According to r²SCAN, tetragonal LiRh$_2$Si$_2$ (P4/mbm) has a resistivity ρ at 300 K of 25.0 μΩ-cm.

At the r²SCAN level, a (001)-oriented Cu2HgSnTe3Se surface (Cm) shows a γ$_{surf}$ of 0.28 J m-2.

At the r²SCAN level, tetragonal TiPt$_5$Be$_4$ (P4/mmm) shows a per-atom electron population of the occupied Ti(3d) states of 2.8, a band center ε_3d − E$_F$ of occupied Ti states of -2.34 eV, a per-atom electron population of the occupied Pt(5d) states of 8.9 and a band center ε_5d − E$_F$ of occupied Pt states of -4.59 eV.

At the r2SCAN+U level, monoclinic Fe$_4$OF$_6$ (C2/c) shows a Curie–Weiss temperature of -155 K.

According to r²SCAN, tetragonal V$_3$Cr$_2$GaSn$_2$ (I4/m) has an E$_{form}$ of -0.05 eV per atom.

According to r2SCAN+D4, AsSeBr (P63mc) has an E$_{form}$ of -0.37 eV per atom.

At the r²SCAN level, monoclinic ScAu$_4$In (C2/m) shows an electric field gradient V$_{zz}$ at Sc of 2.22 ×10²¹ V/m², a η$_Q$(Sc) of 0.26, a Sc quadrupolar coupling constant C$_Q$ (absolute value) of 11.8 MHz, a highest-frequency Sc NQR line of 2.51 MHz, an electric field gradient V$_{zz}$ at In of 6.92 ×10²¹ V/m² and a η$_Q$(In) of 0.89.

According to r²SCAN, cubic La$_{12}$Ni$_6$Au (Im$\bar{3}$) has a bulk elastic modulus of 42 GPa.

At the r²SCAN level, monoclinic Rh$_2$CuZn (Cm) shows an interband part of Im ε(ω) at a photon energy of 0.5 eV of 125, an interband part of Im ε(ω) at a photon energy of 0.75 eV of 65, an interband part of Im ε(ω) at a photon energy of 1 eV of 42, an interband part of Im ε(ω) at a photon energy of 1.25 eV of 32, an interband part of Im ε(ω) at a photon energy of 1.5 eV of 29 and an interband part of Im ε(ω) at a photon energy of 2 eV of 28.

At the r²SCAN level, MgAl2TeS6 (C2/c) shows an E_above_hull of 74 meV/atom, an E$_{coh}$ of 3.80 eV per atom, a mass density of 3.06 g/cm^3 and a SOC-corrected formation energy of -0.903 eV per atom.

According to EV93, orthorhombic Cs$_2$HfO$_3$ (Cmce) has a one-third of the trace of the high-frequency dielectric tensor of 2.937 and a directionally averaged long-wavelength refractive index of 1.714.

At the r2SCAN+rVV10 level, Sn3GeTe4 (R3m) shows a bulk elastic modulus of 37 GPa.